{"compound": "orthorhombic CsH2I", "space_group": "Pmmn", "method": "DFT (LDA)", "unit cell volume [Å³]": 219.1, "number of atoms in the cell": 8, "volume per atom [Å³]": 27.38}
{"compound": "cubic Co3NiBe2Si2", "space_group": "Pn-3m", "method": "DFT (r2SCAN)", "unit cell volume [Å³]": 153.0, "number of formula units Z": 2}
{"compound": "tetragonal BaS3", "space_group": "P-421m", "method": "MACE-MPA-0+D3(BJ) (machine-learned potential)", "conventional cell volume [Å³]": 201.7, "number of formula units Z": 2, "volume per atom [Å³]": 25.22}
{"compound": "HfFe4Co", "space_group": "F-43m", "method": "DFT-PBEsol", "volume of the conventional unit cell [Å³]": 295.0, "number of atoms in the cell": 24}
{"compound": "orthorhombic TiVO4", "space_group": "Pmc21", "method": "hybrid DFT (HSE06)", "conventional cell volume [Å³]": 132.4, "number of formula units Z": 2, "volume per atom [Å³]": 11.04}
{"compound": "rhombohedral MgS2", "space_group": "R-3m", "method": "DFT-PBEsol", "unit-cell volume (hexagonal axes) [Å³]": 182.1, "number of atoms in the cell": 9}
{"compound": "trigonal Sr3Ti2HfO9", "space_group": "P-3m1", "method": "MACE-MPA-0 (machine-learned potential)", "unit cell volume [Å³]": 193.3, "number of atoms in the cell": 15}
{"compound": "orthorhombic LiInSi2O6", "space_group": "C222", "method": "DFT-PBEsol", "unit-cell volume (Z = 2) [Å³]": 288.9}